DFT results

A vacancy on the silicon sublattice in Ga₂ZnSiAs₄ in No. 121 was studied in r2SCAN with HSE06 band edges, where its (2+/0) defect level above the top of the valence band equals 0.36 eV, its (2+/0) defect level below the bottom of the conduction band equals 1.31 eV, its (0/2-) defect level above the top of the valence band equals 1.03 eV, its (0/2-) defect level below the bottom of the conduction band equals 0.65 eV, its (2-/3-) defect level above the top of the valence band equals 1.12 eV and its (2-/3-) defect level below the bottom of the conduction band equals 0.56 eV.

Within DFT-HSE06, oxygen on the fluorine site in CaSrF₄ in No. 166 (site 6c at 0 0 0.38) is found to have a (2+/+) defect level above the top of the valence band of 0.62 eV, a (2+/+) defect level below the bottom of the conduction band of 8.42 eV, a (+/0) defect level above the top of the valence band of 2.22 eV, a (+/0) defect level below the bottom of the conduction band of 6.82 eV, a (0/-) defect level above the top of the valence band of 4.14 eV and a (0/-) defect level below the bottom of the conduction band of 4.90 eV.

W on Sb's site in PbSb2O6-type CaSb2O6 in P-31m was studied in r2SCAN with HSE06 band edges, where its (+/0) defect level above the top of the valence band equals 3.73 eV.

The hydrogen interstitial in Zn₃TeS₂ in No. 9 was studied in DFT-HSE06, where its (+/-) defect level above the top of the valence band equals 1.57 eV and its (+/-) defect level below the bottom of the conduction band equals 1.01 eV.

Within DFT-HSE06, nitrogen on the oxygen site in La₂O₂Se in No. 164 is found to have a (0/-) defect level above the top of the valence band of 0.73 eV and a (0/-) defect level below the bottom of the conduction band of 2.65 eV.

Mg on In's site in Sc3InS6 in R3 was studied in DD-RSH-CAM, where its (+/-) defect level above the top of the valence band equals 0.63 eV and its (+/-) defect level below the bottom of the conduction band equals 2.11 eV.

Interstitial In in LaInS3 in Pnma was studied in r2SCAN with HSE06 band edges (remark: further charges may be stable), where its (3+/+) defect level above the top of the valence band equals 1.11 eV and its (3+/+) defect level below the bottom of the conduction band equals 0.68 eV.

Within DD-RSH-CAM, lithium on the calcium site in Bi₂Mg₂Ca in No. 164 is found to have a (0/-) defect level above the top of the valence band of 0.01 eV and a (0/-) defect level below the bottom of the conduction band of 1.19 eV.